DFT results

[DFT-r2SCAN] hexagonal KRh₆B₄ (P6/mmm): density = 7.51 g/cm³, energy above competing phases = 153 meV/atom, cohesive energy = 5.46 eV/atom, states at Fermi level = 0.60 per eV per atom
[optB88-vdW] rhombohedral Li₂BiSbSe₂S₂ (R3̄m): density = 5.23 g/cm³, energy above competing phases = 24 meV/atom
[DFT-r2SCAN] orthorhombic V₃WB₂ (Amm2): density = 9.11 g/cm³, energy above competing phases = 62 meV/atom, cohesive energy = 6.33 eV/atom, states at Fermi level = 0.42 per eV per atom
[DFT-PBEsol] tetragonal BaMg₆In₂ (P4/mmm): density = 3.612 g/cm³, mean distance to the nearest neighbour = 3.048 Å, mean distance from the Ba site to its 16 nearest neighbours = 3.790 Å
[r2SCAN+D3(BJ)] orthorhombic LuScTe₂BrCl (Pmm2): density = 5.266 g/cm³, mean distance to the nearest neighbour = 2.739 Å, lattice constant a = 3.992 Å, lattice constant b = 5.885 Å, lattice constant c = 7.927 Å, mean distance from the Te site to its 4 nearest neighbours = 2.956 Å
[r2SCAN+rVV10] amorphous Te₀.₇₈S₀.₁₁Se₀.₀₆As₀.₀₅ (remark: a learned potential made the glass): density = 5.36 g/cm³
[DFT-r2SCAN] orthorhombic ScNi₅P₂ (Immm): density = 6.85 g/cm³, energy above competing phases = 38 meV/atom, cohesive energy = 4.97 eV/atom, states at Fermi level = 0.65 per eV per atom
[r2SCAN+U+rVV10] triclinic Ni₁₆O₁₅(OH)₂ (P1̄): density = 6.51 g/cm³, energy above competing phases = 39 meV/atom
[DFT-HSE06] Pb4SSe2Te (R3m), R3m order with 10% unlike pairs: density = 7.969 g/cm³, mean distance to the nearest neighbour = 3.083 Å, lattice constant a = 4.387 Å, lattice constant c = 86.00 Å
[DFT-r2SCAN] amorphous Fe₀.₈₁B₀.₁₁Co₀.₀₈ (remark: a learned potential made the glass): density = 7.563 g/cm³, mean coordination = 12.369, mean bond length = 2.522 Å, formation energy = 0.077 eV/atom
[r2SCAN+rVV10] amorphous Zr80Mg12Sr8 oxynitride with 6% N (remark: a learned potential made the glass): density = 5.28 g/cm³
[DFT-r2SCAN] hexagonal Zn₃Ga₂Al (P6₃/mmc): density = 6.37 g/cm³
[DFT-r2SCAN] amorphous Co83Hf17 (remark: a learned potential made the glass): density = 10.507 g/cm³, mean coordination = 12.515, mean bond length = 2.615 Å, formation energy = -0.036 eV/atom
[r2SCAN+rVV10] tetragonal DyMgSn (I4/mmm): density = 6.75 g/cm³, energy above competing phases = -61 meV/atom, states at Fermi level = 0.33 per eV per atom
[DFT-r2SCAN] orthorhombic SrV₂O₆ (strontium metavanadate) (C222): density = 3.65 g/cm³
[DFT-r2SCAN] tetragonal BaPd₂SnP (P4/nmm): density = 7.73 g/cm³
[DFT-r2SCAN] rhombohedral ScInSe₂ (R3̄m): density = 5.17 g/cm³, cohesive energy = 4.23 eV/atom
[r2SCAN+rVV10] amorphous Si₀.₅₂B₀.₂₄P₀.₁₇Zn₀.₀₇Ox (remark: a learned potential made the glass): density = 2.343 g/cm³, Young's modulus = 48.766 GPa, mean coordination of the cations = 3.767, mean bond length = 1.576 Å, formation energy = -2.659 eV/atom
[DFT-r2SCAN] orthorhombic ordered HfGe₀.₅Si₁.₅ (Amm2): density = 8.56 g/cm³, energy above competing phases = 44 meV/atom, cohesive energy = 5.63 eV/atom, states at Fermi level = 0.22 per eV per atom
[DFT-r2SCAN] tetragonal La₃Ag₂Ga (P4/mmm): density = 7.08 g/cm³
[a learned potential] amorphous Si₀.₉₁Al₀.₀₉Ox: density = 2.207 g/cm³, number density = 66.257 atoms/nm³, mean coordination of the cations = 3.999
[DFT-r2SCAN] cubic CaNi₇Pt₅₆ (Fm3̄m): density = 19.66 g/cm³, energy above competing phases = 19 meV/atom, cohesive energy = 5.60 eV/atom, states at Fermi level = 1.23 per eV per atom
[DFT-r2SCAN] orthorhombic NbFeSn (Pnma): density = 8.67 g/cm³, energy above competing phases = 114 meV/atom, cohesive energy = 4.78 eV/atom, states at Fermi level = 0.46 per eV per atom
[r2SCAN+rVV10] monoclinic Bi₃Se₄Br (C2/m): density = 7.37 g/cm³, energy above competing phases = 4 meV/atom, cohesive energy = 3.00 eV/atom